Computed values

orthorhombic CdPb$_{4}$S$_{5}$ (space group Immm, orthorhombic) / PET-OMat-S (machine-learned potential) / formation enthalpy: -0.5 eV/atom
monoclinic ordered PbZr$_{0.5}$Ti$_{0.5}$O$_{4}$ (space group P2/c, monoclinic) / a fit to the RPA's screening (on r2SCAN's bands) / inverse screening radius: 1.38 Å⁻¹
tetragonal InZn$_{2}$AgS$_{4}$(1 1 0) surface (space group I$\bar{4}$2m, tetragonal), top layer Zn$_{2}$S$_{2}$, then AgInS$_{2}$, from the bulk band edges / HSE06 / E$_{vac}$ − E$_{VBM}$: 6.7 eV
NiAs-type SnAu(0001) surface, top layer a half-occupied layer of Sn, then Au / r2SCAN / shift of the outer Sn atoms toward the vacuum, relative to the slab midplane: 0.03 Å
MoPd (space group R-3m) / MEAM (force field) / cell volume per atom: 15 A^3/atom
rhombohedral ULa$_{6}$O$_{12}$ (space group R$\bar{3}$, rhombohedral) / r2SCAN / energy above the convex hull: 0.0 meV per atom / cohesive energy: 7.06 eV/atom / density: 6.62 g/cm³ / formation energy per atom including spin-orbit coupling: -3.747 eV/atom
tetragonal Sn$_{3}$InRh$_{4}$Sr$_{2}$ (space group P$\bar{4}$m2, tetragonal), tin-119 Mössbauer spectra / r2SCAN / mean isomer shift δ with respect to CaSnO$_{3}$ or SnO$_{2}$: 1.73 mm/s
hexagonal NiSb (0001) on rhombohedral Al$_{6}$Ge$_{5}$ (11$\bar{2}$0) / r2SCAN+rVV10 / shortest nearest-neighbor distance across the interface: 2.28 Å / interface dipole Δ: -0.25 eV
tetragonal GaHfRh$_{2}$ (space group I4/mmm, tetragonal) / r2SCAN / Fermi-level density of states g(E$_{F}$) in the presence of SOC: 0.24 per eV per atom
HfTiMoRh (space group F-43m) / r2SCAN / theoretical band gap: 0.0 eV
cubic cadmium polonide (CdPo) (space group F$\bar{4}$3m, cubic) / HSE06+SOC / relaxation-time-normalized electrical conductivity of the undoped crystal at room temperature: 0.59 ×10¹⁸ per Ω m s / relaxation-time-normalized electrical conductivity of the undoped crystal at 600 K: 1.6 ×10¹⁸ per Ω m s / relaxation-time-normalized electrical conductivity of the undoped crystal at 900 K: 2.8 ×10¹⁸ per Ω m s
chalcopyrite SnMgAs$_{2}$, $\mathrm{Va_{Sn}}$ defect, Δμ at the growth limit of lowest defect ΔH$_{f}$ / r2SCAN+rVV10 with HSE06 band edges (remark: further charges may be stable) / formation energy E$_{f}$ of the defect with charge +2 for a Fermi level at the top of the valence band: 1.63 eV / formation energy E$_{f}$ of the defect with charge +1 for a Fermi level at the top of the valence band: 1.77 eV / formation energy E$_{f}$ of the defect with charge 0 for a Fermi level at the top of the valence band: 2.07 eV / formation energy E$_{f}$ of the defect with charge -1 for a Fermi level at the top of the valence band: 3.64 eV / formation energy E$_{f}$ of the defect with charge -2 for a Fermi level at the top of the valence band: 4.82 eV
orthorhombic Al$_{2}$BaTe$_{2}$Se$_{2}$ (space group Cccm, orthorhombic), temp. 600 K / r2SCAN+rVV10 / phonon thermal conductivity: 0.76 W/mK / lattice contribution to thermal conductivity in the isotopically pure limit: 0.77 W/mK / lattice thermal conductivity of a polycrystal with 100 nm grains: 0.65 W/mK / thermal diffusivity due to phonons: 0.61 mm²/s / isochoric heat capacity per unit volume: 1.26 MJ/(m³ K) / heat-capacity-weighted anharmonic linewidth-to-frequency ratio in percent: 4.1
tetragonal Cu$_{4}$SiP$_{8}$ (space group I4$_{1}$/a, tetragonal), $\mathrm{S_{P}}$ defect, crystallographic site 16f, atomic coordinates (0.09, 0.14, 0.37) / r2SCAN with HSE06 band edges / zero-phonon line (ZPL) for hole capture at q = 0: 1.27 eV / relaxation energy E$_{rel}$ (hole capture, initial charge 0): 0.46 eV / ⟨ħω⟩ (h⁺ capture, initial q = 0): 24 meV / lower bound to the Huang-Rhys S factor for hole capture at a centre in charge state 0: 19.3 / classical energy barrier for hole capture by multiphonon emission at charge 0: 0.36 eV / PL peak position for radiative hole capture by the 0 charge state: 0.81 eV
Ca4BiPO (space group I4mm) / r2SCAN (remark: signs depend on the cell's orientation) / piezoelectric coefficient d$_{15}$: -2.2 pC/N / piezoelectric coefficient d$_{31}$: -1.5 pC/N / piezoelectric coefficient d$_{33}$: 6.7 pC/N
CdSeO4 (space group Pmn21), electrons / r2SCAN+SOC / maximum power factor divided by relaxation time at room temperature: 2.5 ×10¹⁰ W/(m K² s) / maximum power factor divided by relaxation time at 600 K: 6.8 ×10¹⁰ W/(m K² s) / maximum power factor divided by relaxation time at 900 K: 12 ×10¹⁰ W/(m K² s)